First-principles data

| Formula | Symmetry | Case | Functional | Remark | Result |
|---|---|---|---|---|---|
| triclinic InPSe2S2 | P1, triclinic | calculated at 600 K | r²SCAN+rVV10 | - | lattice thermal conductivity 1.4 W/(m K); isotopically pure lattice thermal conductivity 1.4 W/(m K); lattice thermal conductivity in 100 nm grains 1.0 W/(m K); lattice thermal diffusivity 0.89 mm²/s; isochoric heat capacity 1.55 MJ/(m³ K); heat capacity weighted anharmonic linewidth percent of frequency 3.4 |
| cubic ordered Mg0.125Zn0.875Se | F-43m, cubic | calculated at 600 K | r2SCAN meta-GGA | - | lattice thermal conductivity 5.8 W/(m K); isotopically pure lattice thermal conductivity 5.9 W/(m K); lattice thermal conductivity in 100 nm grains 3.5 W/(m K); lattice thermal diffusivity 3.3 mm²/s; isochoric heat capacity 1.76 MJ/(m³ K); heat capacity weighted anharmonic linewidth percent of frequency 2.6 |
| trigonal Li2ThP2 | P-3m1, trigonal | calculated at 300 K | r2SCAN meta-GGA | - | lattice thermal conductivity 7.5 W/(m K); isotopically pure lattice thermal conductivity 7.5 W/(m K); lattice thermal conductivity in 100 nm grains 4.1 W/(m K); lattice thermal diffusivity 4.2 mm²/s; isochoric heat capacity 1.76 MJ/(m³ K); heat capacity weighted anharmonic linewidth percent of frequency 1.7 |
| orthorhombic Sr2MgAs2 | Cmc2_1, orthorhombic | calculated at 600 K | r²SCAN+rVV10 | - | lattice thermal conductivity 1.4 W/(m K); isotopically pure lattice thermal conductivity 1.4 W/(m K); lattice thermal conductivity in 100 nm grains 1.1 W/(m K); lattice thermal diffusivity 0.98 mm²/s; isochoric heat capacity 1.44 MJ/(m³ K); heat capacity weighted anharmonic linewidth percent of frequency 3.0 |
| monoclinic SrW2O6 | C2/m, monoclinic | calculated at 300 K | r²SCAN+U | - | lattice thermal conductivity 4.7 W/(m K); isotopically pure lattice thermal conductivity 4.7 W/(m K); lattice thermal conductivity in 100 nm grains 3.5 W/(m K); lattice thermal diffusivity 2.1 mm²/s; isochoric heat capacity 2.19 MJ/(m³ K); heat capacity weighted anharmonic linewidth percent of frequency 2.1 |
| monoclinic CsCrV2O7 | P2/c, monoclinic | calculated at 600 K | r²SCAN+U | - | lattice thermal conductivity 2.0 W/(m K); isotopically pure lattice thermal conductivity 2.0 W/(m K); lattice thermal conductivity in 100 nm grains 1.8 W/(m K); lattice thermal diffusivity 0.72 mm²/s; isochoric heat capacity 2.83 MJ/(m³ K); heat capacity weighted anharmonic linewidth percent of frequency 3.5 |
| orthorhombic ScNbCo2Bi2 | Pmn2_1, orthorhombic | calculated at 600 K | r2SCAN meta-GGA | - | lattice thermal conductivity 5.2 W/(m K); isotopically pure lattice thermal conductivity 5.2 W/(m K); lattice thermal conductivity in 100 nm grains 3.7 W/(m K); lattice thermal diffusivity 2.4 mm²/s; isochoric heat capacity 2.15 MJ/(m³ K); heat capacity weighted anharmonic linewidth percent of frequency 1.2 |
| Zn2MnAl3S8 | R-3m | at 300 K | r2SCAN meta-GGA | metallic, and in good metals electrons carry most of the heat; the lattice part leaves out scattering by electrons, so may be too high | lattice thermal conductivity (a) 8.6 W/(m K); lattice thermal conductivity (b) 8.6 W/(m K); lattice thermal conductivity (c) 8.7 W/(m K) |
| La3CuO6 | P2/m | at 600 K | r2SCAN meta-GGA | - | lattice thermal conductivity 3.1 W/(m K); isotopically pure lattice thermal conductivity 3.1 W/(m K); lattice thermal conductivity in 100 nm grains 2.5 W/(m K); lattice thermal diffusivity 1.2 mm²/s; isochoric heat capacity 2.65 MJ/(m³ K); heat capacity weighted anharmonic linewidth percent of frequency 4.7 |
| orthorhombic Co7O2(AsO6)(AsO4) | Imma, orthorhombic | calculated at 300 K | r²SCAN+U | - | lattice thermal conductivity 8.4 W/(m K); isotopically pure lattice thermal conductivity 8.5 W/(m K); lattice thermal conductivity in 100 nm grains 4.9 W/(m K); lattice thermal diffusivity 2.9 mm²/s; isochoric heat capacity 2.96 MJ/(m³ K); heat capacity weighted anharmonic linewidth percent of frequency 1.9 |
| monoclinic ordered AgInSe0.5S1.5 | C2, monoclinic | calculated at 300 K | r²SCAN+rVV10 | - | lattice thermal conductivity 0.52 W/(m K); isotopically pure lattice thermal conductivity 0.52 W/(m K); lattice thermal conductivity in 100 nm grains 0.47 W/(m K); lattice thermal diffusivity 0.34 mm²/s; isochoric heat capacity 1.55 MJ/(m³ K); heat capacity weighted anharmonic linewidth percent of frequency 4.8 |
| tetragonal BeZnSi2As4 | I-4, tetragonal | calculated at 300 K | r2SCAN meta-GGA | - | lattice thermal conductivity (a) 40 W/(m K); lattice thermal conductivity (b) 40 W/(m K); lattice thermal conductivity (c) 36 W/(m K) |